{"compound": "MnCaCl5", "space_group": "C2/c, No. 15", "method": "DFT (PBEsol)", "net spin moment [μ_B/atom]": 0.57}
{"compound": "Cu3Ca2O4Br2", "space_group": "I4/mmm, No. 139", "method": "r2SCAN meta-GGA", "net spin moment [μ_B/atom]": 0.09}
{"compound": "TaCo2B2", "space_group": "Cmc21", "method": "r2SCAN meta-GGA", "net spin moment [μ_B/atom]": 0.00}
{"compound": "PbMnTeO6", "space_group": "P312, No. 149", "method": "DFT-LDA", "remark": "not the ground state", "net spin moment [μ_B/atom]": 0.33}